Simulation summary

## KNaS (space group Pnma), point defect F_{S}
r2SCAN with HSE06 band edges results
zero-phonon energy for hole capture at a centre of charge 0: 2.89 eV
Franck–Condon shift for hole capture at charge 0: 0.81 eV
mean phonon energy Eph for capture of a hole by the 0 charge state: 26 meV
lower bound to the Huang-Rhys S factor for hole capture at a centre in charge state 0: 31.1
classical barrier ΔEb for non-radiative hole capture in the 0 charge state: 1.34 eV
PL band maximum ħω_max for radiative capture of a VBM hole in charge state 0: 2.08 eV

## 15R-SiC (space group R3m), interstitial C
r2SCAN with HSE06 band edges results
zero-phonon energy for hole capture at a centre of charge 0: 1.66 eV
Franck–Condon shift for hole capture at charge 0: 0.42 eV
mean phonon energy Eph for capture of a hole by the 0 charge state: 114 meV
lower bound to the Huang-Rhys S factor for hole capture at a centre in charge state 0: 3.6
classical barrier ΔEb for non-radiative hole capture in the 0 charge state: 0.93 eV
PL band maximum ħω_max for radiative capture of a VBM hole in charge state 0: 1.24 eV

## C₈H₁₂Br₂O₄ (space group P2₁/c), point defect v_{O}, site 4e at 0.12 0.07 0.11
r2SCAN+rVV10 with HSE06 band edges results
remark: Its formation energy is below zero at every Fermi level, so either the crystal takes up this defect in bulk, or a competing phase that would limit it isn't listed
zero-phonon energy for hole capture at a centre of charge -1: 4.62 eV
Franck–Condon shift for hole capture at charge -1: 1.60 eV
mean phonon energy Eph for capture of a hole by the -1 charge state: 55 meV
lower bound to the Huang-Rhys S factor for hole capture at a centre in charge state -1: 29.2
classical barrier ΔEb for non-radiative hole capture in the -1 charge state: 1.43 eV
PL band maximum ħω_max for radiative capture of a VBM hole in charge state -1: 3.03 eV

## orthorhombic magnesium silicon nitride (space group Pna2₁), point defect Mg_{Si}
r2SCAN with HSE06 band edges results
E_ZPL (electron capture, initial charge -1): 3.42 eV
lattice relaxation energy for electron capture by the -1 charge state: 0.71 eV
average phonon energy for electron capture in charge state -1: 82 meV
lower-bound Huang-Rhys factor for capture of an electron by the defect with charge -1: 8.6
classical nonradiative multiphonon (NMP) barrier for electron capture in charge state -1: 2.60 eV
emission peak energy for radiative electron capture in charge state -1: 2.71 eV